With r²SCAN+rVV10, we obtain for USe2Br [Cmcm] an E_above_hull of 113 meV/atom, an E_coh of 4.51 eV per atom, a DOS at the Fermi level of 0.36 per eV per atom, a Sommerfeld constant without mass enhancement of 3.44 mJ/(mol K²), a ρ_calc of 7.41 g/cc and a formation energy with SOC of -1.310 eV per atom.